| compound | symmetry | theory | result |
|---|---|---|---|
| Hf₄AuSiC₂ | #187 | DFT-r2SCAN | unscreened Drude plasma frequency ħω_p 3.58 eV; minimum unscreened plasma energy over polarizations 2.28 eV; position of the lowest plasmon resonance 16.44 eV; total solar absorptance of an opaque surface 44 %; daylight transmittance of a 10 nm film 27 %; spectral extent of optical hyperbolicity 0.00 eV |
| ScRhAu | #194 | DFT-r2SCAN | unscreened Drude plasma frequency ħω_p 4.68 eV; minimum unscreened plasma energy over polarizations 4.40 eV; position of the lowest plasmon resonance 7.58 eV; total solar absorptance of an opaque surface 42 %; daylight transmittance of a 10 nm film 18 %; spectral extent of optical hyperbolicity 0.23 eV |
| La₂Pd₆Cu | #12 | DFT-r2SCAN | unscreened Drude plasma frequency ħω_p 3.10 eV; minimum unscreened plasma energy over polarizations 2.63 eV; position of the lowest plasmon resonance 9.09 eV; total solar absorptance of an opaque surface 47 %; daylight transmittance of a 10 nm film 25 %; spectral extent of optical hyperbolicity 0.00 eV |
| SrAg₂As₂ | #129 | DFT-r2SCAN | unscreened Drude plasma frequency ħω_p 4.00 eV; minimum unscreened plasma energy over polarizations 1.86 eV; position of the lowest plasmon resonance 12.93 eV; total solar absorptance of an opaque surface 51 %; daylight transmittance of a 10 nm film 43 %; spectral extent of optical hyperbolicity 0.89 eV |
| Y₃Cu₂Ag₃ | #189 | DFT-r2SCAN | unscreened Drude plasma frequency ħω_p 3.33 eV; minimum unscreened plasma energy over polarizations 3.14 eV; position of the lowest plasmon resonance 11.45 eV; negative of the ratio of the real to the imaginary part of the permittivity at 633 nm 0.38; total solar absorptance of an opaque surface 36 %; daylight transmittance of a 10 nm film 38 % |
| Ru6Al5Si | Cmmm | DFT-r2SCAN | unscreened Drude plasma frequency ħω_p 6.80 eV; minimum unscreened plasma energy over polarizations 6.22 eV; position of the lowest plasmon resonance 2.05 eV; optical transparency window width ΔE above the plasmon 0.00 eV; negative of the ratio of the real to the imaginary part of the permittivity at 633 nm 0.64; total solar absorptance of an opaque surface 34 % |
| Tb3Ni13B2 | P6/mmm | DFT-r2SCAN | unscreened Drude plasma frequency ħω_p 2.64 eV; position of the lowest plasmon resonance 14.44 eV; negative of the ratio of the real to the imaginary part of the permittivity at 633 nm 0.23; total solar absorptance of an opaque surface 35 %; daylight transmittance of a 10 nm film 20 %; spectral extent of optical hyperbolicity 0.00 eV |
| ZrPd8Sn2 | C2/m | DFT-r2SCAN | unscreened Drude plasma frequency ħω_p 3.28 eV; minimum unscreened plasma energy over polarizations 2.88 eV; total solar absorptance of an opaque surface 41 %; daylight transmittance of a 10 nm film 20 %; spectral extent of optical hyperbolicity 0.00 eV; average interband contribution to Im(ε) in the 800–2500 nm range 44 |
| Sr₄Pd₂Ag₃ | #12 | DFT-r2SCAN | unscreened Drude plasma frequency ħω_p 3.13 eV; minimum unscreened plasma energy over polarizations 2.07 eV; position of the lowest plasmon resonance 7.67 eV; negative of the ratio of the real to the imaginary part of the permittivity at 633 nm 0.87; total solar absorptance of an opaque surface 39 %; daylight transmittance of a 10 nm film 50 % |
| Cu₂MnSbO₄ | #164 | r²SCAN+U | unscreened Drude plasma frequency ħω_p 1.41 eV; minimum unscreened plasma energy over polarizations 0.45 eV; total solar absorptance of an opaque surface 74 %; daylight transmittance of a 10 nm film 65 %; spectral extent of optical hyperbolicity 0.00 eV; average interband contribution to Im(ε) in the 800–2500 nm range 4.4 |
| PdIn₂ | #225 | DFT-r2SCAN | unscreened Drude plasma frequency ħω_p 8.20 eV; position of the lowest plasmon resonance 11.90 eV; negative of the ratio of the real to the imaginary part of the permittivity at 633 nm 1.3; total solar absorptance of an opaque surface 22 %; daylight transmittance of a 10 nm film 36 %; average interband contribution to Im(ε) in the 800–2500 nm range 18 |
| LaFeSi₂ | #166 | DFT-r2SCAN | unscreened Drude plasma frequency ħω_p 3.03 eV; position of the lowest plasmon resonance 15.08 eV; total solar absorptance of an opaque surface 49 %; daylight transmittance of a 10 nm film 32 %; average interband contribution to Im(ε) in the 800–2500 nm range 31 |
| AgSn₂SbTe₄ | #10 | r²SCAN+rVV10 | unscreened Drude plasma frequency ħω_p 2.53 eV; minimum unscreened plasma energy over polarizations 1.89 eV; position of the lowest plasmon resonance 15.22 eV; negative of the ratio of the real to the imaginary part of the permittivity at 633 nm 0.44; total solar absorptance of an opaque surface 32 %; daylight transmittance of a 10 nm film 18 % |
| CaPdAuGe | P4/nmm | DFT-r2SCAN | unscreened Drude plasma frequency ħω_p 4.64 eV; minimum unscreened plasma energy over polarizations 4.31 eV; position of the lowest plasmon resonance 12.40 eV; negative of the ratio of the real to the imaginary part of the permittivity at 633 nm 0.05; total solar absorptance of an opaque surface 42 %; daylight transmittance of a 10 nm film 36 % |
| SrPd₂Ge₂ | #139 | DFT-r2SCAN | unscreened Drude plasma frequency ħω_p 5.45 eV; minimum unscreened plasma energy over polarizations 5.36 eV; position of the lowest plasmon resonance 14.12 eV; negative of the ratio of the real to the imaginary part of the permittivity at 633 nm 0.40; total solar absorptance of an opaque surface 40 %; daylight transmittance of a 10 nm film 50 % |
| Pt₂AgB | #63 | DFT-r2SCAN | unscreened Drude plasma frequency ħω_p 5.54 eV; minimum unscreened plasma energy over polarizations 3.89 eV; position of the lowest plasmon resonance 20.20 eV; negative of the ratio of the real to the imaginary part of the permittivity at 633 nm 0.06; total solar absorptance of an opaque surface 39 %; daylight transmittance of a 10 nm film 22 % |
| Ir₅Ga₃ | #65 | DFT-r2SCAN | unscreened Drude plasma frequency ħω_p 4.23 eV; minimum unscreened plasma energy over polarizations 3.52 eV; position of the lowest plasmon resonance 23.11 eV; negative of the ratio of the real to the imaginary part of the permittivity at 633 nm 0.03; total solar absorptance of an opaque surface 39 %; daylight transmittance of a 10 nm film 21 % |
| Sc6GeAs2Se3 | C2/m | DFT-r2SCAN | unscreened Drude plasma frequency ħω_p 4.04 eV; minimum unscreened plasma energy over polarizations 3.83 eV; position of the lowest plasmon resonance 17.82 eV; total solar absorptance of an opaque surface 61 %; daylight transmittance of a 10 nm film 41 %; spectral extent of optical hyperbolicity 0.00 eV |
| TiMnFeGe | #216 | DFT-r2SCAN | unscreened Drude plasma frequency ħω_p 3.02 eV; position of the lowest plasmon resonance 17.30 eV; total solar absorptance of an opaque surface 48 %; daylight transmittance of a 10 nm film 20 %; average interband contribution to Im(ε) in the 800–2500 nm range 26 |
| HfCuB | Cmcm | DFT-r2SCAN | unscreened Drude plasma frequency ħω_p 4.03 eV; minimum unscreened plasma energy over polarizations 1.99 eV; position of the lowest plasmon resonance 19.18 eV; total solar absorptance of an opaque surface 50 %; daylight transmittance of a 10 nm film 26 %; spectral extent of optical hyperbolicity 0.33 eV |
| NbV₅W₆ | #71 | DFT-r2SCAN | unscreened Drude plasma frequency ħω_p 6.99 eV; minimum unscreened plasma energy over polarizations 6.64 eV; position of the lowest plasmon resonance 23.98 eV; negative of the ratio of the real to the imaginary part of the permittivity at 633 nm 0.01; total solar absorptance of an opaque surface 35 %; daylight transmittance of a 10 nm film 18 % |
| Dy₂Pd₂In | #127 | DFT-r2SCAN | unscreened Drude plasma frequency ħω_p 3.82 eV; minimum unscreened plasma energy over polarizations 3.48 eV; position of the lowest plasmon resonance 12.80 eV; negative of the ratio of the real to the imaginary part of the permittivity at 633 nm 0.15; total solar absorptance of an opaque surface 40 %; daylight transmittance of a 10 nm film 32 % |
| Y₃Ni₂AuIn₃ | #189 | DFT-r2SCAN | unscreened Drude plasma frequency ħω_p 3.66 eV; minimum unscreened plasma energy over polarizations 2.68 eV; position of the lowest plasmon resonance 12.54 eV; total solar absorptance of an opaque surface 44 %; daylight transmittance of a 10 nm film 21 %; spectral extent of optical hyperbolicity 0.00 eV |
| MgNiCu2 | P4/mmm | DFT-r2SCAN | unscreened Drude plasma frequency ħω_p 5.57 eV; minimum unscreened plasma energy over polarizations 4.34 eV; position of the lowest plasmon resonance 10.02 eV; negative of the ratio of the real to the imaginary part of the permittivity at 633 nm 0.32; total solar absorptance of an opaque surface 34 %; daylight transmittance of a 10 nm film 22 % |
| Pa2MoSi2 | P4/mbm | DFT-r2SCAN | unscreened Drude plasma frequency ħω_p 2.97 eV; minimum unscreened plasma energy over polarizations 2.91 eV; position of the lowest plasmon resonance 17.09 eV; negative of the ratio of the real to the imaginary part of the permittivity at 633 nm 0.03; total solar absorptance of an opaque surface 40 %; daylight transmittance of a 10 nm film 19 % |
| orthorhombic MoRuP | - | DFT-r2SCAN | unscreened Drude plasma frequency ħω_p 2.17 eV; minimum unscreened plasma energy over polarizations 1.98 eV; total solar absorptance of an opaque surface 42 %; daylight transmittance of a 10 nm film 13 %; average interband contribution to Im(ε) in the 800–2500 nm range 34 |
| Zr₄ZnSi | #124 | DFT-r2SCAN | unscreened Drude plasma frequency ħω_p 3.28 eV; minimum unscreened plasma energy over polarizations 2.89 eV; position of the lowest plasmon resonance 16.58 eV; negative of the ratio of the real to the imaginary part of the permittivity at 633 nm 0.13; total solar absorptance of an opaque surface 41 %; daylight transmittance of a 10 nm film 25 % |
| Ti2NbS6 | C2/m | r²SCAN+rVV10 | unscreened Drude plasma frequency ħω_p 2.86 eV; minimum unscreened plasma energy over polarizations 1.20 eV; position of the lowest plasmon resonance 7.78 eV; threshold photon energy ħω_ib for interband absorption 0.53 eV; total solar absorptance of an opaque surface 63 %; daylight transmittance of a 10 nm film 47 % |
| Ca₃Pd₃In | #63 | DFT-r2SCAN | unscreened Drude plasma frequency ħω_p 3.60 eV; minimum unscreened plasma energy over polarizations 2.91 eV; position of the lowest plasmon resonance 9.84 eV; negative of the ratio of the real to the imaginary part of the permittivity at 633 nm 0.98; total solar absorptance of an opaque surface 35 %; daylight transmittance of a 10 nm film 47 % |
| MgIr3In2 | P4/mmm | DFT-r2SCAN | unscreened Drude plasma frequency ħω_p 5.46 eV; minimum unscreened plasma energy over polarizations 5.11 eV; position of the lowest plasmon resonance 17.70 eV; negative of the ratio of the real to the imaginary part of the permittivity at 633 nm 0.10; total solar absorptance of an opaque surface 43 %; daylight transmittance of a 10 nm film 28 % |
| Hf₅Co₄ | #12 | DFT-r2SCAN | unscreened Drude plasma frequency ħω_p 3.11 eV; minimum unscreened plasma energy over polarizations 2.63 eV; position of the lowest plasmon resonance 16.99 eV; negative of the ratio of the real to the imaginary part of the permittivity at 633 nm 0.00; total solar absorptance of an opaque surface 40 %; daylight transmittance of a 10 nm film 18 % |
| La₆As₃P₂Te | #12 | r²SCAN+rVV10 | unscreened Drude plasma frequency ħω_p 2.77 eV; minimum unscreened plasma energy over polarizations 2.64 eV; position of the lowest plasmon resonance 0.85 eV; optical transparency window width ΔE above the plasmon 0.39 eV; total solar absorptance of an opaque surface 67 %; daylight transmittance of a 10 nm film 47 % |